Q: What does r²SCAN+rVV10 give for ThAuBi (P-6m2)?
A: The unit cell volume (Z = 1) is 79.35 Å³.